We ran phonons alone in r2SCAN, at 300 K on LiNi4Sn4Ge (P3m1) and found that its electronic mean free path ℓ at room temperature calculated with r²SCAN is 10.1 nm. When ThAuGe (P3m1, No. 156) is calculated with phonons alone in r2SCAN, at 300 K, the electronic mean free path ℓ at room temperature calculated with r²SCAN is 3.2 nm. When B2 IrAl is calculated with phonons alone in r2SCAN, at 300 K, the electronic mean free path ℓ at room temperature calculated with r²SCAN is 123.4 nm. We ran phonons alone in r2SCAN, at 300 K on Ni3TlIn2 (P6/mmm, No. 191) and found that its electronic mean free path ℓ at room temperature calculated with r²SCAN is 15.6 nm. We ran phonons alone in r2SCAN, at 300 K on La3TlN (Pm-3m) and found that its electronic mean free path ℓ at room temperature calculated with r²SCAN is 6.5 nm. When La2Re2I (P6_3/mmc, No. 194) is calculated with phonons alone in r2SCAN, at 300 K, the electronic mean free path ℓ at room temperature calculated with r²SCAN is 3.0 nm. When Th3Ge2 (P4/mbm, No. 127) is calculated with phonons alone in r2SCAN, at 300 K, the electronic mean free path ℓ at room temperature calculated with r²SCAN is 3.7 nm. We ran phonons alone in r2SCAN, at 300 K on Sc2Rh3Zn (P-3m1, No. 164) and found that its electronic mean free path ℓ at room temperature calculated with r²SCAN is 30.1 nm. When LuIn3 (Pm-3m) is calculated with phonons alone in r2SCAN, at 300 K, the electronic mean free path ℓ at room temperature calculated with r²SCAN is 10.2 nm. When Ti2FeOs (Fm-3m, No. 225) is calculated with phonons alone in r2SCAN, at 300 K, the electronic mean free path ℓ at room temperature calculated with r²SCAN is 44.4 nm. We ran phonons alone in r2SCAN, at 300 K on CaNiAsH2 (P6_3/mmc, No. 194) and found that its electronic mean free path ℓ at room temperature calculated with r²SCAN is 13.0 nm. When ScMgSn (I4/mmm, No. 139) is calculated with phonons alone in r2SCAN, at 300 K, the electronic mean free path ℓ at room temperature calculated with r²SCAN is 13.5 nm. When L12 ScRh3 is calculated with phonons alone in r2SCAN, at 300 K, the electronic mean free path ℓ at room temperature calculated with r²SCAN is 6.6 nm. We ran phonons alone in r2SCAN, at 300 K on ZrCuSiP (P4/nmm) and found that its electronic mean free path ℓ at room temperature calculated with r²SCAN is 21.5 nm. When PdPtBi2 (P-3m1, No. 164) is calculated with phonons alone in r2SCAN, at 300 K, the electronic mean free path ℓ at room temperature calculated with r²SCAN is 8.4 nm. We ran phonons alone in r2SCAN, at 300 K on Ac2Al2I (R-3m) and found that its electronic mean free path ℓ at room temperature calculated with r²SCAN is 11.1 nm.